Simulation summary

| compound | symmetry | functional | remark | E_f [eV/atom] |
|---|---|---|---|---|
| Ta8YLu7O32 | C2 | r2SCANh | - | -3.6 |
| MgCaSr2Se4 | P2/m | r2SCAN+rVV10 | - | -2.1 |
| P2Te2S | R-3m | r2SCAN+rVV10 | doubtful: it includes the strain energy of another functional's geometry | 0.1 |
| ScAg2NaCl6 | R3 | DFT-LDA | doubtful: it includes the strain energy of another functional's geometry | -1.6 |